| formula | symmetry | case | functional | remark | result |
|---|---|---|---|---|---|
| C6H15NO2 | P-1 | - | r²SCAN+rVV10 | - | Vzz(N) 2.31 ×10²¹ V/m²; EFG asymmetry (N) 0.16; magnitude of CQ(N) 1.14 MHz; highest-frequency N NQR line 0.902 MHz |
| Rh/amorphous HfO2 interface | - | - | r²SCAN with HSE06 band edges | a learned potential made the glass; doubtful | p-type SBH 3.195 eV |
| CoPS | Pmn21 | - | r²SCAN shifted to the HSE06 gap | - | calculated E_onset − Eg 0.72 eV; direct-transition absorption onset at α = 10 × 10⁴ cm⁻¹ 2.30 eV; direct optical absorption coefficient α at λ = 589 nm 5.3 per μm; ideal solar cell efficiency for a 0.5 μm thick absorber with direct absorption only 13.4 % |
| dicobalt boride (332) | No. 140 | - | DFT (r2SCAN) | - | E_vac − EF 4.90 eV |
| In6AgLa | No. 123 | - | DFT (r2SCAN) | - | DOS(EF) 0.28 per eV per atom |
| La3ZnAlS7 | P63 | - | hybrid DFT (HSE06) | - | calculated Eg 3.32 eV |
| Mo2KO2F9 | No. 13 | - | r²SCAN+rVV10 | - | conduction-band effective mass 21.00 m0 |
| TlK3Cs2Cl6 | No. 12 | - | r²SCAN+rVV10 | - | mh* at 19° from [10−1] 3.2 m0; mh* at 23° from [101] 5.7 m0; mh* along b 8.9 m0 |
| Mo3K2As4O20 | No. 15 | - | DFT (r2SCAN) | - | energy above the hull (EAH) 7 meV atom⁻¹; cohesive energy (E_coh) 4.74 eV atom⁻¹; mass density 3.77 g/cm3 |
| HfS2 | R-3m | O on S's site, in the growth that favours it most | r²SCAN+rVV10 with HSE06 band edges | - | defect formation energy of the 0 charge state for EF at the valence band edge 0.57 eV |
| Mo4La3O16F | No. 2 | point defect H_i | r²SCAN with HSE06 band edges | - | ZPL (h⁺ capture at q = 0) 3.83 eV; lattice relaxation energy for hole capture by the 0 charge state 1.45 eV; mean phonon energy of the q → q + 1 hole-capture transition with q = 0 83 meV; HR factor S, lower limit (h⁺ capture, charge state 0) 17.5; ΔEb (classical, nonradiative hole capture, q = 0) 0.97 eV; luminescence band maximum for radiative capture of a hole by the defect with charge 0 2.37 eV |
| NpUCe2N6 | No. 14 | - | DFT (r2SCAN) | - | DOS(EF) 0.26 per eV per atom |